Simulation summary

Task: estimate the r2SCAN+rVV10 result for Na4VSe4 (P4_2/nmc, no. 137).
Answer: energy above hull (E_hull) 7 meV/atom, energy of cohesion 3.40 eV atom⁻¹, N(EF) 0.10 per eV per atom, band-structure Sommerfeld coefficient γ_band 2.07 mJ/(mol K²) and mass per unit volume 3.40 g cm⁻³

Task: estimate the r2SCAN+rVV10 result for amorphous Al57Si20B16Sr7 oxide (remark: a learned potential made the glass).
Answer: phonon contribution to the entropy at 300 K 1.71 k_B per atom and zero-point vibrational energy 98.1 meV/atom

Task: estimate the PBEsol+DMFT result for Zr3Pd4In2 (P-3m1) (at 9 GPa).
Answer: electronic heat capacity coefficient 12.060 mJ/(mol K²)

Q: What does r2SCAN meta-GGA give for UCoB4 (Pbam, no. 55)?
A: The energy above hull (E_hull) is 0.0 meV/atom, the energy of cohesion is 6.34 eV atom⁻¹, the N(EF) is 0.36 per eV per atom, the band-structure Sommerfeld coefficient γ_band is 5.10 mJ/(mol K²), the mass per unit volume is 9.76 g cm⁻³ and the heat of formation with spin-orbit effects included is -0.533 eV atom⁻¹.